Calculated properties

NbCoRuGa (space group F-43m) was studied in r²SCAN, where its Nb 4d PDOS per atom integrated over occupied states equals 4.1, its E_F-referenced center of mass of the occupied Nb 4d partial DOS equals -3.24 eV, its Co 3d PDOS per atom integrated over occupied states equals 7.8, its E_F-referenced center of mass of the occupied Co 3d partial DOS equals -2.44 eV, its Ru 4d PDOS per atom integrated over occupied states equals 7.4 and its E_F-referenced center of mass of the occupied Ru 4d partial DOS equals -2.84 eV.

Within r²SCAN, the (105) surface of Zr5In4Al (space group P4/mmm) is found to have an E_surf of 1.4 J m-2.

Within r2SCAN+SOC, PtNi₁₂Ge₃ (space group P4/mmm) is found to have a total spin magnetisation (μ₀M_spin) of 0.26 T.

Within r2SCAN shifted to the HSE06 gap, Y3Ge6N11 (space group P4bm) is found to have a static index of refraction (electronic only) of 2.23, an ε_∞ of 4.98, a refractive index at a wavelength of 589 nm of 2.30, a Δn(λ → ∞) of 0.013, a Δn at 589 nm of 0.016 and a ν_d of 26.

V_Ba in PtSm₂BaO₅ (space group P4/mbm) (under the most favorable growth conditions for the defect) was studied in r2SCAN with HSE06 band edges (remark: further charges may be stable), where its ΔH_f (E_F = E_VBM + E_g/2) equals 0.12 eV.

Within HSE, the (001) surface of CuInSiTe4 (space group I-4) (ending in 2 Te over CuIn, from the bulk band edges) is found to have a valence band maximum below the vacuum level of 5.4 eV.

Sc4CoRhCu2 (space group R-3m) was studied in r²SCAN, where its Cu 3d PDOS per atom integrated over occupied states equals 9.7 and its E_F-referenced center of mass of the occupied Cu 3d partial DOS equals -3.40 eV.

Within r²SCAN, Ga₃Zn₄CuSr₂ (space group P4̄m2) is found to have a reflectivity (450 nm) of 54 %, a reflectivity (550 nm) of 64 %, a reflectivity (633 nm) of 61 % and a reflectivity (650 nm) of 61 %.

Ti4CP2N (space group P-3m1) was studied in mBEEF, where its formation energy from the elements equals -1.3 eV/atom.

a Na(111)/Cu₂O(111) stack was studied in r2SCAN+rVV10 (remark: this method failed a lab check: work of separation), where its work of separation W_sep equals 1.19 J m-2.

MgRh2 (space group Cm) was studied in r²SCAN, where its formation energy from the elements equals -0.3 eV/atom.

ScY₃S₈ (space group P1) was studied in GGA-PBEsol, where its direction-averaged hole mass m_h (harmonic mean) equals 0.920 mₑ, its Hill-averaged shear modulus G_H equals 31.54 GPa, its polycrystalline Young's modulus (Hill) equals 83.46 GPa, its maximum zone-centre vibrational frequency of the computational cell equals 502.3 cm-1, its mixing energy relative to YS₂ and ScS₂ in the C2/m structure equals 10.13 meV per atom and its Poisson's ratio ν_H in the Hill approximation equals 0.323.

rhombohedral NbNaO₃ (space group R3c) was studied in r²SCAN, where its formation energy from the elements equals -2.7 eV/atom. Experimentally, NbNaO3 (rhombic, Pbcm) has a formation enthalpy of -1325 kJ/mol (298 K).

Within r²SCAN, Rh₂BaGe₄S₆ (space group Pbca) (calculated at 300 K) is found to have an a-axis κ_ph within one 100 nm crystallite of 2.8 W/m-K, a κ_L ∥ b (within one 100 nm grain) of 1.4 W/m-K and a c-axis lattice thermal conductivity of a single 100 nm grain of 2.3 W/m-K.

Within r2SCAN+rVV10, the (0 0 1) face of C₅H₉Cl₅MoNO₂ (space group P2₁) (terminated by Cl (out of HCl), with H (out of HCl) and C beneath) is found to have a sphere-integrated magnetisation of the outermost molybdenum atoms of 0.37 Bohr magnetons.

In₄AgCa (space group Cmcm) was studied in r²SCAN, where its interband ε_2 at 0.5 eV equals 109, its interband ε_2 at 0.75 eV equals 82, its interband ε_2 at 1 eV equals 61, its interband ε_2 at 1.25 eV equals 50, its interband ε_2 at 1.5 eV equals 43 and its interband ε_2 at 2 eV equals 24.

The (001) surface of MgAu2 (space group Cmcm) (ending in MgAu2 over MgAu2) was studied in r²SCAN, where its E_surf equals 1.1 J m-2.

Within r²SCAN, CoZnON (space group P4/nmm) is found to have a N 2p PDOS per atom integrated over occupied states of 4.7 and a N 2p-band center vs. VBM (occupied states) of -3.55 eV.

Ni₂WSi₃ (space group Pmc2₁) ((100) biaxial strain, ε = -1.5%) was studied in PET-OMAD-S (machine-learned potential), where its elastic strain energy equals 4.112 meV per atom and its average in-plane stress (tensile positive) equals -3.487 GPa.

Within r²SCAN, Ir₃Sm₅ (space group P4/ncc) is found to have a D_calc of 11.12 g/cc, an energy above the lowest-energy combination of other phases of -31 meV per atom and a DOS at E_F of 0.66 per eV per atom.

Within r²SCAN, Zn₅Sc₃ (space group I4/mmm) is found to have an electronic DOS at the Fermi energy of 0.25 per eV per atom.

TlGeS₂ (space group Pnma) was studied in r2SCAN+rVV10, where its square root of the a-axis mean-square displacement of Tl at 298 K equals 0.165 Å, its u_rms(Tl) along b at 298 K equals 0.232 Å, its rms vibrational amplitude of thallium in the c direction at 298 K equals 0.166 Å, its square root of the a-axis mean-square displacement of Ge at 298 K equals 0.124 Å, its u_rms(Ge) along b at 298 K equals 0.114 Å and its rms vibrational amplitude of germanium in the c direction at 298 K equals 0.126 Å.

UTl₂NaCl₆ (space group C2/m) was studied in r2SCAN+U, where its formation energy from the elements equals -1.8 eV/atom.

Within SOGGA, Rb₄HClBr₂ (space group P2/m) is found to have a formation energy from the elements of -1.4 eV/atom.